Formula  Symmetry  Method  Result
Hf5MgRu6  No. 71  DFT (r2SCAN)  energy above the convex hull 0.0 meV/atom; E_coh per atom 6.69 eV per atom; electronic DOS g(E_F) 0.34 per eV per atom; bare linear specific-heat coefficient γ_b 9.6 mJ/(mol K²); mass per unit volume 12.79 g/cc; formation enthalpy with spin-orbit coupling -0.756 eV per atom
EuP2Ru2  No. 139  DFT (r2SCAN)  energy above the convex hull 0.0 meV/atom; E_coh per atom 5.38 eV per atom; electronic DOS g(E_F) 0.43 per eV per atom; bare linear specific-heat coefficient γ_b 5.05 mJ/(mol K²); mass per unit volume 7.92 g/cc
In3Pd2RhY3  No. 189  DFT (r2SCAN)  energy above the convex hull 9 meV/atom; E_coh per atom 4.56 eV per atom; electronic DOS g(E_F) 0.81 per eV per atom; bare linear specific-heat coefficient γ_b 17.19 mJ/(mol K²); mass per unit volume 7.91 g/cc
Pt5Ti6Zn  No. 12  DFT (r2SCAN)  energy above the convex hull 36 meV/atom; E_coh per atom 5.70 eV per atom; electronic DOS g(E_F) 0.65 per eV per atom; bare linear specific-heat coefficient γ_b 18.4 mJ/(mol K²); mass per unit volume 11.96 g/cc; formation enthalpy with spin-orbit coupling -0.862 eV per atom
Cr2Pd8Si  Immm  DFT (r2SCAN)  energy above the convex hull 67 meV/atom; E_coh per atom 4.30 eV per atom; electronic DOS g(E_F) 0.67 per eV per atom; bare linear specific-heat coefficient γ_b 17.3 mJ/(mol K²); mass per unit volume 9.89 g/cc
AgPdSb2Sr  No. 129  DFT (r2SCAN)  energy above the convex hull 6 meV/atom; E_coh per atom 3.46 eV per atom; electronic DOS g(E_F) 0.33 per eV per atom; bare linear specific-heat coefficient γ_b 3.85 mJ/(mol K²); mass per unit volume 7.35 g/cc; formation enthalpy with spin-orbit coupling -0.691 eV per atom
CuIr2Zn  No. 12  DFT (r2SCAN)  energy above the convex hull 56 meV/atom; E_coh per atom 4.97 eV per atom; electronic DOS g(E_F) 0.86 per eV per atom; bare linear specific-heat coefficient γ_b 8.08 mJ/(mol K²); mass per unit volume 15.82 g/cc; formation enthalpy with spin-orbit coupling -0.084 eV per atom
PdSn6Sr2  No. 38  DFT (r2SCAN)  energy above the convex hull 45 meV/atom; E_coh per atom 3.51 eV per atom; electronic DOS g(E_F) 0.36 per eV per atom; bare linear specific-heat coefficient γ_b 7.65 mJ/(mol K²); mass per unit volume 6.34 g/cc; formation enthalpy with spin-orbit coupling -0.485 eV per atom
Rh2PtZn  Cm  DFT (r2SCAN)  energy above the convex hull 70 meV/atom; E_coh per atom 4.75 eV per atom; electronic DOS g(E_F) 0.82 per eV per atom; bare linear specific-heat coefficient γ_b 7.72 mJ/(mol K²); mass per unit volume 13.79 g/cc; formation enthalpy with spin-orbit coupling -0.242 eV per atom
MgPd8  No. 139  DFT (r2SCAN)  energy above the convex hull 4 meV/atom; E_coh per atom 4.06 eV per atom; electronic DOS g(E_F) 1.35 per eV per atom; bare linear specific-heat coefficient γ_b 28.62 mJ/(mol K²); mass per unit volume 10.78 g/cc
Au2NpSi2  No. 139  DFT (r2SCAN)  energy above the convex hull 0.0 meV/atom; E_coh per atom 4.63 eV per atom; electronic DOS g(E_F) 0.26 per eV per atom; bare linear specific-heat coefficient γ_b 3.00 mJ/(mol K²); mass per unit volume 12.13 g/cc; formation enthalpy with spin-orbit coupling -0.517 eV per atom
Ag9Pd2Sr3  No. 71  DFT (r2SCAN)  energy above the convex hull 46 meV/atom; E_coh per atom 3.06 eV per atom; electronic DOS g(E_F) 0.35 per eV per atom; bare linear specific-heat coefficient γ_b 11.3 mJ/(mol K²); mass per unit volume 7.80 g/cc
InSc3Zn2  No. 123  DFT (r2SCAN)  energy above the convex hull 0.0 meV/atom; E_coh per atom 3.36 eV per atom; electronic DOS g(E_F) 0.51 per eV per atom; bare linear specific-heat coefficient γ_b 7.26 mJ/(mol K²); mass per unit volume 5.34 g/cc
Ag2Rh3Sr8  No. 65  DFT (r2SCAN)  energy above the convex hull 82 meV/atom; E_coh per atom 2.96 eV per atom; electronic DOS g(E_F) 0.41 per eV per atom; bare linear specific-heat coefficient γ_b 12.5 mJ/(mol K²); mass per unit volume 4.82 g/cc
Ca4AgIn12  Im-3m  DFT (r2SCAN)  energy above the convex hull 48 meV/atom; E_coh per atom 2.73 eV per atom; electronic DOS g(E_F) 0.44 per eV per atom; bare linear specific-heat coefficient γ_b 17.5 mJ/(mol K²); mass per unit volume 6.25 g/cc
AuSnU  No. 194  DFT (r2SCAN)  energy above the convex hull 0.0 meV/atom; E_coh per atom 4.47 eV per atom; electronic DOS g(E_F) 0.34 per eV per atom; bare linear specific-heat coefficient γ_b 2.43 mJ/(mol K²); mass per unit volume 12.46 g/cc; formation enthalpy with spin-orbit coupling -0.409 eV per atom